Computed values

RbKH$_{2}$S$_{2}$O$_{6}$ [P1, No. 1], uniaxial strain ∥ [001]: +3% by HSE06 -> d$_{max}$ from S to its first coordination shell 1.625 angstrom, mean strain normal to the load axis -0.663 %